DFT results

NpPb2SrO6 [No. 146]
functional: r2SCAN+U
energy above the hull (EAH): 84 meV per atom
crystallographic density D_x: 8.30 g cm⁻³

TiZrCa2Ge2O10 [No. 2], for T = 300 K
functional: r2SCAN
frequency at 50% cumulative lattice thermal conductivity for 100 nm grains: 96 1/cm
frequency at 90% cumulative lattice thermal conductivity for 100 nm grains: 418 1/cm

C10H6BrN3S [P-1]
functional: r2SCAN+rVV10 shifted to the HSE06 gap
589 nm refractive index along an indicatrix axis inclined at 35° to b: 1.57
589 nm refractive index along an indicatrix axis inclined at 22° to a: 2.10
refractive index n for 589 nm light polarised at 46° to the c axis: 2.37

Sr2CoPdO5 [Cmc21]
functional: r2SCAN+U
maximum spin moment within an atomic sphere: 2.39 Bohr magnetons
total energy of the lowest non-AM ordering minus that of the lowest AM ordering: -31 meV per magnetic atom

chalcopyrite TlCuTe2, +2.25% [100]/[001] shear strain
functional: r2SCAN
DOS within ~0.2 eV of E_F: 0.086 states/eV per atom
E_strain: 1.269 meV per atom
shear stress component: 0.561 GPa

Bi3Zr4AsSe4 [No. 8]
functional: r2SCAN
volume per atom: 24 Å^3/atom

In2SnC [P63/mmc]
functional: r2SCAN
DOS within ~0.2 eV of E_F: 0.215 states/eV per atom

Rh3Pa3Sb4 [No. 220], Te at the Sb position
functional: HSE06
remark: further charges may be stable
(0/1+) thermodynamic transition level above the valence band edge: 0.53 eV
(0/1+) thermodynamic transition level below the conduction band edge: 0.38 eV

eta2-CuAl [C2/m], dilute Si solute
functional: r2SCAN
remark: it replaces Al; with a chemical potential of -0.26 eV for the replaced atom
heat of solution ΔH_sol from the pure element: 0.45 eV

Sb3AsS6 [No. 26]
functional: HSE06
computed energy band gap: 1.4 eV

PtNb7 [No. 139]
functional: MS1
E_form: -0.2 eV atom⁻¹

tetragonal bismuthyl chloride [No. 129], two-dimensional crystal, 1-layer
functional: LDA
cleaving energy: 0.4 J/m²